Simulation summary

monoclinic Sc₂InN₃ (C2/m) was studied in GGA-PBEsol (remark: without LO-TO splitting), where its highest-frequency Γ mode without LO–TO splitting equals 604 cm⁻¹.